First-principles data

* VWN₂ (P6₃/mmc): r2SCAN largest atomic moment 1.55 μB, magnetisation 0.00 T, size of the spin polarisation at Fermi level 0.0 %, lead of parallel spins over the best other order -194 meV per magnetic atom
* SnClF (P4/nmm): r2SCAN+rVV10 with independent particles and HSE06's gap, at long wavelengths long-wave birefringence by independent particles 0.191, long-wave refractive index by independent particles 2.21